Compound, Symmetry, Theory, Largest DMFT instantaneous local moment m_inst along the spin quantisation axis [μB], "Largest long-time local moment (z component, paramagnetic DMFT) [μB]", Band gap of the paramagnetic state from DMFT [eV]
magnesium titanium oxide MgTi₃O₆, "R3, rhombohedral", "r2SCAN+DMFT at 600 K, paramagnetic", 1.33, 0.56, 0.0